Simulation summary

Y2Pd5Au5 (space group C2/m) | r2SCAN meta-GGA | yttrium 4d density of states at the Fermi energy per eV per yttrium atom 0.32 | palladium 4d density of states at the Fermi energy per eV per palladium atom 0.18 | gold 5d density of states at the Fermi energy per eV per gold atom 0.061
Ag2SeS (space group Cm) | r2SCAN meta-GGA | silver 4d density of states at the Fermi energy per eV per silver atom 0.14 | selenium 4p density of states at the Fermi energy per eV per selenium atom 0.48 | sulfur 3p density of states at the Fermi energy per eV per sulfur atom 0.37
CrCoAs (space group Pnma) | r2SCAN meta-GGA | chromium 3d density of states at the Fermi energy per eV per chromium atom 0.49 | cobalt 3d density of states at the Fermi energy per eV per cobalt atom 0.33 | arsenic 4s density of states at the Fermi energy per eV per arsenic atom 0.028 | arsenic 4p density of states at the Fermi energy per eV per arsenic atom 0.17
Zr3NbO (space group Pm-3m) | r2SCAN meta-GGA | zirconium 4d density of states at the Fermi energy per eV per zirconium atom 0.45 | niobium 4d density of states at the Fermi energy per eV per niobium atom 0.88 | oxygen 2p density of states at the Fermi energy per eV per oxygen atom 0.028